Computed values

Within r2SCAN, TiNiSi-type MnNiGe is found to have a heat of formation of -0.32 eV/atom.
Within PBE+U, Ca2V2O6F (space group P1) is found to have a heat of formation of -2.99 eV/atom.
NaFe(SeO3)2 (space group Pnma, #62) was studied in r²SCAN+U, where its heat of formation equals -1.35 eV/atom.
chalcopyrite ZnSnAs2 (space group I-42d, #122) was studied in r²SCAN+D4, where its heat of formation equals -0.26 eV/atom. Measurements on ZnSnAs2 (I-42d) find a formation enthalpy of -58.6 kJ/mol, or -0.152 eV/atom.